DFT results

1. monoclinic MgFeCo2C (C2/m): DFT-r2SCAN maximum integrated spin magnetization within an atomic sphere 2.13 Bohr magnetons
2. monoclinic Cu2AsPO7 (Cm): r²SCAN+U formation energy relative to the convex hull 10 meV/atom, mass per unit volume 4.51 g/cm^3
3. orthorhombic Nd4O4Se3 (Amm2): DFT-r2SCAN maximum piezoelectric energy-harvesting figure of merit (FOM) 17.8 GPa
4. orthorhombic Ni2SiAs (Pbca): DFT-r2SCAN average Bader volume per Ni atom 11.7 Å^3, average Bader volume per Si atom 12.0 Å^3, average Bader volume per As atom 17.2 Å^3
5. Ni0.5B0.33W0.17 metallic glass: DFT-r2SCAN (remark: a learned potential made the glass) phonon heat capacity Cv(100 K) in the harmonic approximation 0.161 kJ/(kg K), phonon heat capacity Cv(150 K) in the harmonic approximation 0.226 kJ/(kg K), phonon heat capacity Cv(200 K) in the harmonic approximation 0.269 kJ/(kg K), phonon heat capacity Cv(250 K) in the harmonic approximation 0.299 kJ/(kg K), phonon heat capacity Cv(300 K) in the harmonic approximation 0.320 kJ/(kg K), phonon heat capacity Cv(400 K) in the harmonic approximation 0.345 kJ/(kg K)
6. tetragonal V2NiAl (P4/mmm): DFT-r2SCAN bare conduction-electron plasma energy Ep 4.02 eV, minimum unscreened ħω_p over polarizations 3.78 eV, energy of the lowest-lying plasmon 17.80 eV, solar absorptance of an opaque sample 43 %, daylight transmittance of a 10 nm film 19 %, spectral width of the hyperbolic regime 0.00 eV
7. monoclinic Sr2NbMoO6 (C2/m), (100) slab, top layer Sr2O2, then 2 O, from the bulk band edges: DFT-HSE06 surface ionisation energy 2.27 eV
8. Ag3CuBr8 (R-3m), at 2 GPa: GFN1-xTB (tight binding) density of states N(E) averaged over approximately EF ± 0.4 eV 0.715 states/eV per atom